Compound	Symmetry	Theory	Remark	Result
La2Ni15Au2	R-3m	r²SCAN	-	volume of the conventional unit cell (hexagonal axes, 57 atoms) 767.2 Å³
RbTlGe2Te3	P2_13, cubic	r²SCAN+rVV10	-	volume of the unit cell 951.7 Å³; number of atoms in the cell 28; volume per atom 33.99 Å³
BSi2As	I-42d, tetragonal	PET-OMAD-S (machine-learned potential)	-	volume of the unit cell 257.3 Å³; number of formula units Z 4
CaAlTeBr3	P3m1, trigonal	r²SCAN+D3	-	conventional cell volume 195.7 Å³; number of atoms in the cell 6
NaCl-type ytterbium telluride	-	GGA-PBEsol	-	volume of the unit cell (Z = 4) 233.6 Å³
SnGe3Se2S2	Pm, monoclinic	rev-vdW-DF2	-	unit cell volume (8 atoms) 185.3 Å³; volume per atom 23.17 Å³
Tl5NpO6	C2/m, monoclinic	r²SCAN	-	conventional cell volume 471.6 Å³; number of atoms in the cell 24
Hg5STe4	R3m, rhombohedral	Stillinger-Weber (force field)	-	cell volume (hexagonal axes) 952.4 Å³; number of atoms in the cell 30; volume per atom 31.75 Å³
Pd5Hg3Cd5S3	Pmmm, orthorhombic	r²SCAN+rVV10	-	unit-cell volume 298.2 Å³; number of formula units Z 1; volume per atom 18.64 Å³
Mg2GeSiO6	Cc, monoclinic	r²SCAN	-	unit-cell volume 451.3 Å³; number of atoms in the cell 40
Rb2InBrCl2	I4/mmm, tetragonal	optB86b-vdW	-	unit cell volume (Z = 2) 424.6 Å³
Mg2Y	Fd-3m, cubic	SevenNet-l3i5 (machine-learned potential)	-	unit cell volume 624.1 Å³; number of atoms in the cell 24
rubidium hafnium chloride	R-3, rhombohedral	BLYP	-	conventional cell volume (hexagonal axes) 906.7 Å³; number of formula units Z 3; volume per atom 33.58 Å³
Ca2MgRhO6	R-3, rhombohedral	GGA-PBEsol	-	unit cell volume (hexagonal axes) 339.4 Å³; number of formula units Z 3
Cu2CdPbS3Te	Cm, monoclinic	GGA-PBEsol	-	volume of the unit cell (16 atoms) 375.6 Å³; volume per atom 23.47 Å³
Zr3Pt4Ge4	Immm, orthorhombic	r²SCAN	-	unit cell volume (Z = 2) 378.7 Å³; volume per atom 17.21 Å³
In2Ga4AsP3Sb2	C2, monoclinic	DFT-LDA	-	unit cell volume 584.9 Å³; number of formula units Z 2
CuMgS2	R3m, rhombohedral	r²SCAN	-	cell volume V (hexagonal axes) 239.4 Å³; number of atoms in the cell 12
La2RuOs3	R-3m	r²SCAN	-	cell volume (hexagonal axes, 18 atoms) 346.0 Å³
InGaAlN3	Cm	r²SCAN	-	unit cell volume 147.6 Å³; number of formula units Z 2
Au2CdSnS3Se	Cm	vdW-DF3-opt1	-	unit cell volume 386.3 Å³; number of formula units Z 2; volume per atom 24.14 Å³
Ga2PAs	P-4m2, tetragonal	GGA-PBE	-	cell volume V 177.8 Å³; number of formula units Z 2; volume per atom 22.23 Å³
MoSSe	Cm	GFN1-xTB (tight binding)	doubtful: it relaxed to a cell whose proportions differ from the given one's by over 8%	unit cell volume (24 atoms) 457.0 Å³; volume per atom 19.04 Å³
Sc2CuSe	Cmcm, orthorhombic	r²SCAN	-	unit cell volume 305.6 Å³; number of atoms in the cell 16; volume per atom 19.10 Å³